First-principles data

| Compound | Space group | Case | Functional | Remark | Result |
|---|---|---|---|---|---|
| Ir2B3 | No. 12 | - | r2SCAN | metallic, and in good metals electrons carry most of the heat | ratio of bulk to shear moduli (K/G) 3.47; vl 4.94 km s⁻¹; transverse elastic wave velocity vt 2.26 km s⁻¹; average acoustic velocity 2.54 km s⁻¹; TD 350 K; minimum lattice contribution to the thermal conductivity 1.1 W m-1 K-1 |
| Zn2Au3Sr2 | No. 63 | - | r2SCAN | - | R at λ = 450 nm 53 %; R at λ = 550 nm 62 %; R at λ = 633 nm 64 %; R at λ = 650 nm 65 % |
| C12H12CuN2O7S | No. 2 | - | r2SCAN+rVV10 | - | Bader volume averaged over N sites 16.0 Å³; Bader volume averaged over H sites 4.4 Å³; Bader volume averaged over Cu sites 9.9 Å³; Bader volume averaged over C sites 9.6 Å³; Bader volume averaged over O sites 15.4 Å³; Bader volume averaged over S sites 5.0 Å³ |
| TbNaSiS4 | No. 11 | - | r2SCAN | - | splitting of the top two valence bands 0.25 eV |
| Pd2Zr3N | No. 65 | - | r2SCAN | - | Im ε_inter at ħω = 0.5 eV 68; Im ε_inter at ħω = 0.75 eV 43; Im ε_inter at ħω = 1 eV 32; Im ε_inter at ħω = 1.25 eV 26; Im ε_inter at ħω = 1.5 eV 25; Im ε_inter at ħω = 2 eV 16 |
| UPb | I41/amd | - | r2SCAN | - | electronic density of states at the Fermi level N(EF) 0.98 per eV per atom |
| La4Ir2Au | R-3m | - | r2SCAN+rVV10 | - | N(EF) with SOC 0.80 per eV per atom |
| In2SbP | I-42d | - | r2SCAN and r2SCAN+rVV10 | - | static dielectric constant κ 15.1 |
| ZnHgBe2Se4 | No. 8 | sheared by +3.6% between the [100] and [010] axes | PBEsol | doubtful | static dielectric constant κ 11.9 |
| MgBaH4 | No. 63 | - | HSE06 | - | theoretical electronic band gap 3.28 eV |
| IrRu4Hf5 | No. 123 | - | r2SCAN | - | Im ε_inter at ħω = 0.5 eV 55; Im ε_inter at ħω = 0.75 eV 39; Im ε_inter at ħω = 1 eV 26; Im ε_inter at ħω = 1.25 eV 21; Im ε_inter at ħω = 1.5 eV 19; Im ε_inter at ħω = 2 eV 19 |
| VS2I2 | No. 2 | - | r2SCAN+D4 | - | layer exfoliation energy 11.1 meV/Å^2 |
| Al10MgO16 | No. 8 | - | r2SCAN | - | net magnetization 0.00 μ_B/atom |
| GaIn2N3 | No. 164 | - | HSE06@PBE | - | theoretical electronic band gap 1.38 eV |
| HfScPSe | No. 160 | - | r2SCAN | metallic, and in good metals electrons carry most of the heat | ratio of bulk to shear moduli (K/G) 1.77; vl 5.11 km s⁻¹; transverse elastic wave velocity vt 2.90 km s⁻¹; average acoustic velocity 3.23 km s⁻¹; TD 358 K; minimum lattice contribution to the thermal conductivity 0.84 W m-1 K-1 |
| RbCr(SO4)2 | P-3 | - | r2SCAN+U | - | rms displacement of Rb along c at 298 K 0.164 Å; rms displacement of Rb perpendicular to c at 298 K 0.128 Å; rms displacement of Cr along c at 298 K 0.092 Å; rms displacement of Cr perpendicular to c at 298 K 0.069 Å; rms displacement of S along c at 298 K 0.090 Å; rms displacement of S perpendicular to c at 298 K 0.075 Å |
| Sc4BSeS2 | No. 119 | - | r2SCAN | - | principal component of the electric field gradient at the boron site -0.57 ×10²¹ V/m²; EFG asymmetry parameter η at the B site 0.00; unsigned quadrupole coupling constant (QCC) of B 0.561 MHz; highest NQR transition frequency for B 0.281 MHz; principal component of the electric field gradient at the selenium site 0.15 ×10²¹ V/m²; EFG asymmetry parameter η at the Se site 0.00 |
| monoclinic zirconium dioxide | No. 14 | Ge_Zr–Sc_Zr center | PBE0 | - | (0/-1) charge transition level above the VBM 1.33 eV; (-1/-3) charge transition level above the VBM 4.24 eV |
| orthorhombic iron(II) disulfide | - | point defect H_i | r2SCAN with HSE06 band edges | - | (+1/-1) charge transition level above the VBM 1.38 eV; (+1/-1) charge transition level below the CBM 0.86 eV |
| SrV3B4O12 | No. 1 | - | r2SCAN+U | - | net magnetization 0.25 μ_B/atom |
| scandium iodide (ScI3) | No. 148 | point defect V_Sc, at the chemical potential limit most favorable to the defect | r2SCAN+rVV10 with HSE06 band edges | - | energy of defect formation with the Fermi level at the gap centre 4.03 eV |
| RhSrBN | No. 129 | - | r2SCAN | - | ρ × λ (worst axis) 895 ×10⁻¹⁶ Ω m² |
| MgCaSe2 | No. 166 | - | r2SCAN | - | optical permittivity ε_opt 5.45; ε0 − ε∞ 8.24; n 2.33; birefringence Δn 0.009; reflectance in the transparent region below the gap 0.160; electronic part of the polarisability (αel) 13.2 Å³ per formula unit |
| pentafluorophenylsilver (AgC6F5) | No. 63 | point defect H_i | r2SCAN+rVV10 with HSE06 band edges | - | (+1/0) charge transition level above the VBM 0.46 eV; (+1/0) charge transition level below the CBM 3.53 eV; (0/-1) charge transition level above the VBM 2.45 eV; (0/-1) charge transition level below the CBM 1.54 eV |
| Y3Pt7Ga4 | C2/m | - | r2SCAN | - | Y 4d orbital occupancy per atom 2.0; yttrium 4d band centre (filled states only, Fermi level at zero) -3.17 eV; Pt 5d orbital occupancy per atom 9.0; platinum 5d band centre (filled states only, Fermi level at zero) -3.65 eV; Ga 4s orbital occupancy per atom 1.2; gallium 4s band centre (filled states only, Fermi level at zero) -7.42 eV |
| BaGe2As2 | No. 105 | point defect H_i, at the chemical potential limit most favorable to the defect | r2SCAN+rVV10 with HSE06 band edges | - | energy of defect formation with the Fermi level at the gap centre 1.52 eV |
| OsCuKCl6 | No. 5 | - | r2SCAN+rVV10 | - | hole mass 5° off the a-axis 2.2 m_e; b-axis hole effective mass 6.2 m_e; mh* (5° from c*) 23 m_e |
| NbOFBr2 | C2 | - | rVV10 | - | cell volume per atom 23.2 A^3/atom |
| MgIn3O | Pm-3m | - | r2SCAN | - | cell volume per atom 22.2 A^3/atom |
| lithium niobite (LiNbO2) | No. 160 | point defect S_O, 3a site at x = 0, y = 0, z = 0.42, growth conditions giving the lowest defect formation energy | r2SCAN with HSE06 band edges | further charges may be stable | defect formation energy ΔHD,q (q = 0, EF = EV) 1.61 eV |
| PtSn2TaSe8 | No. 156 | - | mBEEF | - | near-Fermi-level density of states (DOS, window half-width ≈ 0.4 eV) 0.188 states/eV per atom |
| Li4Ca2MgSi2N6 | C2/m | (20-1) surface, ending in Li2Si over 2 N, from the bulk band edges | r2SCAN | - | CBM depth below vacuum -0.47 eV |